[r2SCAN+rVV10] CoMnSe₃ (cobalt manganese selenide) (Pca2₁): highest magnetic moment on any atom = 3.68 Bohr magnetons, magnetization = 0.52 T, absolute value of the spin polarization at EF = 99 %, magnetic energy difference ΔE = E_other − EFM (lowest-energy other order) = 27 meV per magnetic atom
[DFT (r2SCAN)] Ni₁₁Ir intermetallic (P4/nmm) (remark: the magnetic order is undecided): highest magnetic moment on any atom = 0.84 Bohr magnetons, magnetization = 0.74 T, absolute value of the spin polarization at EF = 70 %, magnetic energy difference ΔE = E_other − EFM (lowest-energy other order) = 0.0 meV per magnetic atom
[hybrid DFT (HSE06)] LuBiMn₂Si₂O₁₀ (C2): highest magnetic moment on any atom = 3.19 Bohr magnetons, magnetization = 0.00 T, magnetic energy difference ΔE = E_other − EFM (lowest-energy other order) = -8 meV per magnetic atom
[r2SCAN+U] Cr₂O₃ (chromium(III) oxide) (R3̄c): highest magnetic moment on any atom = 2.40 Bohr magnetons, magnetization = 0.00 T, magnetic energy difference ΔE = E_other − EFM (lowest-energy other order) = -46 meV per magnetic atom [experiment: ordered moment 2.76 μB (corundum, for Cr, extrapolated to 0 K)]
[r2SCAN+U] KCoO₂ (potassium cobalt oxide) (P4/nmm) (remark: the magnetic order is undecided): highest magnetic moment on any atom = 2.68 Bohr magnetons, magnetization = 0.00 T
[DFT (r2SCAN)] V3Re (Fm-3m) (remark: the magnetic order is undecided): highest magnetic moment on any atom = 0.19 Bohr magnetons, magnetization = 0.04 T, absolute value of the spin polarization at EF = 12 %, magnetic energy difference ΔE = E_other − EFM (lowest-energy other order) = 1 meV per magnetic atom
[r2SCAN+rVV10] YBiCoS5 (P1) (remark: the magnetic order is undecided): highest magnetic moment on any atom = 1.04 Bohr magnetons, magnetization = 0.07 T, absolute value of the spin polarization at EF = 97 %, magnetic energy difference ΔE = E_other − EFM (lowest-energy other order) = 0.0 meV per magnetic atom
[DFT (r2SCAN)] TiVCu intermetallic (P4/nmm): highest magnetic moment on any atom = 1.07 Bohr magnetons, magnetization = 0.00 T, absolute value of the spin polarization at EF = 0.00 %, magnetic energy difference ΔE = E_other − EFM (lowest-energy other order) = -16 meV per magnetic atom
[r2SCAN+U] Ti₂Si₂O₇ (C2/m): highest magnetic moment on any atom = 0.73 Bohr magnetons, magnetization = 0.00 T, magnetic energy difference ΔE = E_other − EFM (lowest-energy other order) = -10 meV per magnetic atom
[DFT (r2SCAN)] Ca₄Ta₃NbN₈ (calcium tantalum niobium nitride) (P6₃/mmc) (remark: the magnetic order is undecided): highest magnetic moment on any atom = 0.33 Bohr magnetons, magnetization = 0.14 T, absolute value of the spin polarization at EF = 38 %, magnetic energy difference ΔE = E_other − EFM (lowest-energy other order) = 1 meV per magnetic atom
[DFT (r2SCAN)] Heusler Fe₂TiGa: highest magnetic moment on any atom = 2.56 Bohr magnetons, magnetization = 0.81 T, absolute value of the spin polarization at EF = 67 %
[DFT (r2SCAN)] La₂Sc₂SnSiO (C2/m): highest magnetic moment on any atom = 0.21 Bohr magnetons, magnetization = 0.12 T, absolute value of the spin polarization at EF = 27 %
[DFT (r2SCAN)] Sr₃YFeN₄ (strontium yttrium iron nitride) (P2₁/c): highest magnetic moment on any atom = 1.79 Bohr magnetons, magnetization = 0.00 T, magnetic energy difference ΔE = E_other − EFM (lowest-energy other order) = -2 meV per magnetic atom
[DFT (r2SCAN)] Co₃Zn₄ intermetallic (R3̄m) (remark: the magnetic order is undecided): highest magnetic moment on any atom = 1.89 Bohr magnetons, magnetization = 0.70 T, absolute value of the spin polarization at EF = 51 %, magnetic energy difference ΔE = E_other − EFM (lowest-energy other order) = 3 meV per magnetic atom
[r2SCAN+U] YCrNbO₆ (yttrium chromium niobium oxide) (Pmn2₁) (remark: the magnetic order is undecided): highest magnetic moment on any atom = 1.77 Bohr magnetons, magnetization = 0.23 T, magnetic energy difference ΔE = E_other − EFM (lowest-energy other order) = 0.0 meV per magnetic atom
[DFT (r2SCAN)] spinel trinickel tetraselenide: highest magnetic moment on any atom = 0.47 Bohr magnetons, magnetization = 0.04 T, absolute value of the spin polarization at EF = 57 %
[r2SCAN+U+rVV10] CrSnSeO₄ (P1): highest magnetic moment on any atom = 2.39 Bohr magnetons, magnetization = 0.07 T, magnetic energy difference ΔE = E_other − EFM (lowest-energy other order) = -36 meV per magnetic atom
[r2SCAN+rVV10] Mn₃SiBi₂ (P1̄): highest magnetic moment on any atom = 3.39 Bohr magnetons, magnetization = 0.22 T, absolute value of the spin polarization at EF = 2 %, magnetic energy difference ΔE = E_other − EFM (lowest-energy other order) = -97 meV per magnetic atom
[r2SCAN+U] Cu₆Mn₉O₂₀ (copper manganese oxide) (P1̄) (remark: the magnetic order is undecided): highest magnetic moment on any atom = 3.44 Bohr magnetons, magnetization = 0.93 T, magnetic energy difference ΔE = E_other − EFM (lowest-energy other order) = -10 meV per magnetic atom
[DFT (r2SCAN)] MnRu3Si6 (P-4c2): highest magnetic moment on any atom = 1.75 Bohr magnetons, magnetization = 0.00 T, magnetic energy difference ΔE = E_other − EFM (lowest-energy other order) = -23 meV per magnetic atom
[DFT (r2SCAN)] V₂Co₃RhGa₂ intermetallic (Pn3̄m): highest magnetic moment on any atom = 1.26 Bohr magnetons, magnetization = 0.47 T, absolute value of the spin polarization at EF = 100 %, magnetic energy difference ΔE = E_other − EFM (lowest-energy other order) = 71 meV per magnetic atom
[DFT (r2SCAN)] Y4B3 (Cmcm) (remark: the magnetic order is undecided): highest magnetic moment on any atom = 0.08 Bohr magnetons, magnetization = 0.02 T, absolute value of the spin polarization at EF = 5 %
[r2SCAN+rVV10] LiVS₂ (lithium vanadium disulfide) (P6₃/mmc): highest magnetic moment on any atom = 1.26 Bohr magnetons, magnetization = 0.00 T, magnetic energy difference ΔE = E_other − EFM (lowest-energy other order) = -88 meV per magnetic atom
[DFT (r2SCAN)] UMn₄Al₈ intermetallic (I4/mmm): highest magnetic moment on any atom = 2.86 Bohr magnetons, magnetization = 0.46 T, absolute value of the spin polarization at EF = 36 %, magnetic energy difference ΔE = E_other − EFM (lowest-energy other order) = -58 meV per magnetic atom